Calculated properties

1. AlN, complex of a Mg substitutional on Al and a Zn substitutional on Al: HSE (remark: shallow levels aren't counted) maximum stable charge 1 e, lowest stable q -2 e
2. AlBeLa<sub>3</sub>S<sub>7</sub> in P6<sub>3</sub>: r²SCAN bulk modulus B<sub>0</sub> 58 GPa
3. monoclinic O<sub>2</sub>Zr in P2<sub>1</sub>/c, complex of a Cl substitutional on O and a vacant Zr site: HSE (remark: Cl_O–v_Zr(+1) can rearrange into a lower defect; the host may rearrange around Cl_O–v_Zr(+1); Cl_O–v_Zr can rearrange into a lower defect) transition level (+/−) above E<sub>v</sub> 1.43 eV, transition level (+/−) below E<sub>c</sub> 3.78 eV
4. K2HgTiS4 in I-4: r²SCAN+rVV10 mean atoms-in-molecules (AIM) charge on K 0.84 e, mean atoms-in-molecules (AIM) charge on Hg 0.59 e, mean atoms-in-molecules (AIM) charge on Ti 1.81 e, mean atoms-in-molecules (AIM) charge on S -1.02 e
5. BaF<sub>8</sub>Sn<sub>2</sub>Zn in P-1, hole transport: HSE06 + SOC thermopower at 900 K for a doping level of 1e+18 cm⁻³ 749 μV K⁻¹, thermopower at 900 K for a doping level of 1e+19 cm⁻³ 550 μV K⁻¹, thermopower at 900 K for a doping level of 1e+20 cm⁻³ 352 μV K⁻¹, thermopower at 900 K for a doping level of 1e+21 cm⁻³ 156 μV K⁻¹
6. In0.75Al0.25P/ZnSe on Ge(110): HSE06 + SOC (remark: this method failed a lab check: barrier for electrons) conduction band lineup (ZnSe measured from In<sub>0.75</sub>Al<sub>0.25</sub>P) -0.083 eV
7. AlGaV in I4/mmm: r²SCAN formation enthalpy -0.24 eV atom⁻¹
8. AuLaNi in C2/m: r²SCAN mean atoms-in-molecules (AIM) charge on La 1.56 e, mean atoms-in-molecules (AIM) charge on Ni -0.66 e, mean atoms-in-molecules (AIM) charge on Au -0.90 e
9. C<sub>4</sub>H<sub>10</sub>N<sub>12</sub>O<sub>8</sub> in C2/c: r²SCAN + SOC SOC-induced valence-band spin splitting 0.00 meV, spin-splitting parameter α of the valence band 0.00 eV Å, conduction-band spin splitting 0.00 meV, conduction band spin splitting parameter α<sub>c</sub> 0.00 eV Å
10. Cu<sub>2</sub>GaSiY in I4mm: r²SCAN plasma frequency 6.10 eV, rms Fermi velocity ⟨v_F²⟩^(1/2) 8.79 ×10⁵ m/s, ρ·λ 12.1 ×10⁻¹⁶ Ω m², lowest Drude plasma frequency 5.48 eV, maximum Drude plasma frequency 7.17 eV, ρ<sub>0λ</sub> along the best axis 9.04 ×10⁻¹⁶ Ω m²
11. LaO<sub>6</sub>Rh<sub>2</sub> in P-31m, +1.2% equibiaxial strain in (10-10): GGA-PBEsol magnetic moment per atom 0.30 μB per atom
12. C<sub>2</sub>N<sub>2</sub>Nb<sub>3</sub>W in Pmm2: mBEEF electronic density of states near the Fermi level (within about 0.2 eV) 0.429 states/eV per atom
13. Pb<sub>5</sub>SrTe<sub>6</sub> in C2/m, at a pressure of 4.5 GPa: r²SCAN lowest Γ-point phonon frequency excluding acoustic modes (imaginary reported as negative) 36.81 cm-1
14. Ir<sub>3</sub>MgSn<sub>4</sub>Sr<sub>2</sub> in P-4m2: r²SCAN unscreened Drude plasma frequency ħω_p 3.95 eV, lowest principal unscreened plasma frequency 2.65 eV, energy of the lowest plasmon mode 13.40 eV, Q<sub>LSP</sub> (−ε′/ε″) at 633 nm 0.40, absorptance averaged over the solar spectrum in the opaque limit 39 %, VLT (10 nm film) 40 %
15. BrCaSTl in R3m: r²SCAN+rVV10 average volume per atom 28.9 Å³ per atom
16. HPd<sub>6</sub>Tl<sub>2</sub> in P4/mmm: r²SCAN average volume per atom 15.0 Å³ per atom
17. AgGePd<sub>14</sub> in Amm2: r²SCAN formation enthalpy -0.07 eV atom⁻¹
18. Ba2Au4Sn3Ge in P-4m2, 119Sn Mössbauer spectrum: r²SCAN average isomer shift relative to CaSnO<sub>3</sub> or SnO<sub>2</sub> 2.02 mm/s
19. rutile VO2 in P42/mnm: mBEEF electronic density of states near the Fermi level (within about 0.4 eV) 0.436 states/eV per atom, spin polarization around the Fermi energy 99.86 %, maximum atom-resolved spin moment 1.183 μB
20. CsLa<sub>2</sub>O<sub>4</sub>Rb in P-6m2, neutral vacant Cs site, 32-atom supercell: GGA-PBEsol net spin magnetisation per cell 0.997 μB, maximum atom-resolved spin moment 0.060 μB
21. AlHNa<sub>2</sub>O<sub>9</sub>Si<sub>3</sub> in P-1, temperature: 300 K: r²SCAN κ<sub>L</sub> along a 2.4 W/m·K, lattice thermal conductivity along the b axis 2.3 W/m·K, κ<sub>L</sub>,c 2.0 W/m·K
22. CClLa<sub>2</sub>N<sub>3</sub> in Cmmm: HSE ε<sub>∞</sub> 4.50, index of refraction 2.12, optical birefringence 0.101, R (below E<sub>g</sub>) 0.129, electronic polarisability 16.4 Å³ per formula unit
23. PdPt<sub>2</sub>Te<sub>3</sub> in P6<sub>3</sub>/mmc, (10-16) face: r²SCAN+rVV10 electron work function 4.88 eV
24. HfNa<sub>8</sub>Sb<sub>4</sub> in Fd-3m, temperature: 300 K: r²SCAN+rVV10 third-order force as a percentage of the second-order force for classical thermal displacements 23, percent of heat-carrying phonon scattering due to four-phonon processes 8, coherence contribution to lattice thermal conductivity in percent 18